γ-sodium borohydride | r2SCAN | unit cell volume 213.6 Å³ | number of formula units Z 4 | volume per atom 8.900 Å³
AlCuSiSe4 (No. 39) | PET-OMAD-S (machine-learned potential) | cell volume V 617.4 Å³ | number of formula units Z 4 | volume per atom 22.05 Å³
yttrium indium oxide (No. 24) | HSE06 | cell volume V (Z = 16) 1116 Å³ | volume per atom 13.95 Å³
Au3Ag9Pd2Mg2 (No. 38) | PBEsol | cell volume V 526.3 Å³ | number of formula units Z 2 | volume per atom 16.45 Å³
Ga4ZnCdO8 (No. 12) | SevenNet-0 (machine-learned potential) | cell volume (28 atoms) 317.0 Å³
ScTe3 (No. 11) | rev-vdW-DF2 | volume of the unit cell (Z = 2) 234.2 Å³
Zr2Ti3N5 (R-3m) | PET-MAD-S 1.6 (machine-learned potential) | cell volume (hexagonal axes) 317.5 Å³ | number of formula units Z 3
AlB2-type yttrium diboride (No. 191) | r2SCAN+D3(BJ) | unit-cell volume (3 atoms) 36.02 Å³ | volume per atom 12.01 Å³
Tl3SmSb2Se6 (C2/m) | r2SCAN+rVV10 | unit cell volume (Z = 2) 689.3 Å³
PbB2SnO6 (No. 148) | PBEsol | volume of the conventional unit cell (hexagonal axes) 362.8 Å³ | number of atoms in the cell 30 | volume per atom 12.09 Å³
AuBiO4 (I-4) | r2SCAN | volume of the unit cell (Z = 2) 191.4 Å³
copper | PBEsol | unit cell volume 45.43 Å³ | number of atoms in the cell 4 | volume per atom 11.36 Å³
NpLa3O7 (No. 2) | r2SCAN+U | conventional cell volume 357.3 Å³ | number of formula units Z 2
B7P2Bi3Sb2 (No. 160) | GAM | volume of the conventional unit cell (hexagonal axes) 726.5 Å³ | number of formula units Z 3 | volume per atom 17.30 Å³
Al2NbLi5 (No. 166) | r2SCAN | volume of the conventional unit cell (hexagonal axes, 24 atoms) 376.6 Å³ | volume per atom 15.69 Å³
WTe3O12 (No. 25) | rev-vdW-DF2 | unit cell volume (Z = 1) 191.5 Å³